Calculated properties

tetragonal Cs4RbCuO2S (space group P4/mmm)
functional: r2SCAN
remark: without LO-TO splitting
maximum zone-center phonon frequency (no LO-TO splitting): 624 1/cm

tetragonal Zn2SnTe4 (space group P-42m)
functional: HSE06+SOC
S_undoped(300 K): -157 μV K⁻¹
S_undoped(600 K): -130 μV K⁻¹
S_undoped(900 K): -105 μV K⁻¹

RbKGa3 (space group I4/mmm)
functional: r2SCAN+SOC
valence-band spin splitting: 0.00 meV
linear spin-splitting coefficient for holes: 0.00 eV Å
SOC-induced conduction-band spin splitting: 0.00 meV
CB spin-splitting coefficient α: 0.00 eV Å

hexagonal Mg3Pt2Sn2 (space group P63/mmc), recoil-free γ-ray resonance absorption by tin-119
functional: r2SCAN
δ(Sn) relative to CaSnO3 or SnO2: 1.85 mm/s
electric quadrupole splitting at the tin nucleus: -0.52 mm/s
V_zz at the Sn nucleus: 6.29 ×10²¹ V/m²
EFG asymmetry parameter η at the Sn site: 0.00

orthorhombic La3MnS6 (space group Cmc21), T = 300 K
functional: r2SCAN+rVV10
lattice contribution to the thermal conductivity: 1.7 W/(m·K)
lattice thermal conductivity κ_pure of isotopically pure material: 1.7 W/(m·K)
κ_L at 100 nm grain size: 1.2 W/(m·K)
phonon thermal diffusivity D_ph: 1.2 mm²/s
volumetric specific heat at constant volume: 1.49 MJ/(m³ K)
anharmonic phonon linewidth as a percentage of phonon frequency (weighted by heat capacity): 2.6

glassy Zn0.46Sn0.26Ga0.17In0.11O1.4
functional: r2SCAN+rVV10
remark: a learned potential made the glass
material density: 6.028 g/cc
modulus of elasticity: 108.832 GPa
average cation coordination: 4.867
average bond length d_avg: 2.020 Å
formation energy relative to the pure elements: -1.730 eV/atom

monoclinic K2SrPuO4 (space group P2/m)
functional: r2SCAN
electron effective mass m*: 4.50 m₀

orthorhombic Nb2VW9 (space group Immm)
functional: r2SCAN
B_0: 284 GPa

orthorhombic Hf4N4SO (space group Cmmm)
functional: WC
remark: doubtful: it includes the strain energy of another functional's geometry
excess enthalpy over a mechanical mixture of I4/mmm Hf2N2O and I4/mmm Hf2N2S: 67.49 meV/atom

monoclinic In3AlSb2As2 (space group C2)
functional: TASK
calculated VBM–CBM gap: 1.06 eV

orthorhombic Hf7Zr3 (space group Immm)
functional: r2SCAN
density of states at the Fermi level: 1.05 per eV per atom

LaAs2 (space group P21/c), holes
functional: r2SCAN+SOC
remark: The undoped crystal's own electrons and holes change the coefficient by 10 μV/K or more up to 10¹⁸ per cm³ at 300 K, up to 10¹⁹ at 600 K and up to 10²⁰ at 900 K, and the second set's often at heavier doping and lower temperature too. Those values, of which some even have their sign reversed, hang on the gap, and on giving electrons and holes the same relaxation time. r2SCAN usually makes a gap too narrow. HSE06 gives these bands a gap of 0.37 eV
S at carrier concentration 1e+18 cm⁻³ and T = 300 K: 466 μV K⁻¹
S at carrier concentration 1e+19 cm⁻³ and T = 300 K: 284 μV K⁻¹
S at carrier concentration 1e+20 cm⁻³ and T = 300 K: 116 μV K⁻¹
S at carrier concentration 1e+21 cm⁻³ and T = 300 K: 47 μV K⁻¹

Zn2ScAl3O8 (space group R-3m)
functional: DSH
calculated lowest direct bandgap: 7.046 eV

trigonal K3Ag2CdCl9 (space group P-3m1)
functional: r2SCAN+rVV10
Re(ε) at 633 nm: 0.03
imaginary dielectric function ε_2(633 nm): 0.54

monoclinic CuMgBeAlS4 (space group Pc)
functional: r2SCAN
B_0: 81 GPa

InSiS3, freestanding sheet
functional: G0W0+BSE
binding energy of the lowest Q = 0 exciton: 1.015 eV
optical gap (lowest bright exciton): 3.213 eV

glassy O0.6667Sn0.3333, Cl at the O position, site-averaged, E_F at the VBM, chemical potentials referenced to molecular Cl2 and O2
functional: HSE06
remark: this method failed its lab check; a learned potential made the glass
formation energy in charge state +1: -0.53 eV

tetragonal La2CoPd3As4 (space group P-4m2)
functional: r2SCAN
modulus of rigidity: 41.7 GPa
modulus of elasticity: 111 GPa
Poisson ratio (ν): 0.34
D_calc: 8.23 g/cc
bulk modulus under hydrostatic loading: 113 GPa
universal elastic anisotropy (A_U): 0.26

CoNiCu (space group P3m1), at 4 GPa
functional: PBEsol
unit-cell parameter a: 2.448 Å
unit-cell edge length c: 6.061 Å
D_calc: 9.568 g/cc
average nearest-neighbor distance ⟨d_NN⟩: 2.421 Å
distance from cobalt to the closest atom in its first coordination shell: 2.408 Å
maximum distance from Co to its first-shell neighbors: 2.498 Å

triclinic C10H14N2O4S (space group P-1)
functional: r2SCAN+rVV10
electron occupation of the 2p subshell per nitrogen atom: 3.7
N 2p-band center vs. VBM (occupied states): -4.98 eV
electron occupation of the 3p subshell per sulfur atom: 3.7
S 3p-band center vs. VBM (occupied states): -3.42 eV

glassy Zr0.5Bi0.28Ti0.22O1.86
functional: r2SCAN+rVV10
remark: a learned potential made the glass; this method failed its lab check; its conductivities tend to be low
κ_AF(100 K): 0.368 W/(m·K)
κ_AF(150 K): 0.529 W/(m·K)
κ_AF(200 K): 0.649 W/(m·K)
κ_AF(250 K): 0.733 W/(m·K)
κ_AF(400 K): 0.867 W/(m·K)
κ_AF(500 K): 0.908 W/(m·K)

orthorhombic ScZr3Ru4 (space group Pmmm)
functional: r2SCAN
interband contribution to ε_2 at 0.5 eV: 15
interband contribution to ε_2 at 0.75 eV: 18
interband contribution to ε_2 at 1 eV: 13
interband contribution to ε_2 at 1.25 eV: 22
interband contribution to ε_2 at 1.5 eV: 27
interband contribution to ε_2 at 2 eV: 22

triclinic K4MnRu4(CO3)8·8H2O (space group P-1)
functional: r2SCAN+U+rVV10
distance between the nearest hydrogen and oxygen atoms: 0.97 Å
distance between the nearest carbon and oxygen atoms: 1.25 Å
distance between the nearest ruthenium and oxygen atoms: 2.02 Å
distance between the nearest manganese and oxygen atoms: 2.15 Å
distance between the nearest potassium and oxygen atoms: 2.64 Å

monoclinic Zr2PtAu (space group P21/m)
functional: r2SCAN
average Bader charge of Zr: 1.78 e
average Bader charge of Pt: -1.94 e
average Bader charge of Au: -1.63 e